Computed values

PBE predicts that GaAl<sub>3</sub>B<sub>2</sub>N<sub>6</sub> (P3m1) has a cell volume of 111.9 Å³, a number of formula units Z of 1 and a volume per atom of 9.327 Å³. HSE06 gives TiCr<sub>2</sub>SiC<sub>4</sub> (P3m1) a cell volume (Z = 1) of 85.50 Å³. r2SCAN gives NiCuGa<sub>2</sub> (I-4m2) a cell volume (8 atoms) of 100.4 Å³ and a volume per atom of 12.55 Å³. r2SCAN+D3(BJ)-ATM+SOC gives Xe (Fm-3m) a cell volume (4 atoms) of 246.5 Å³.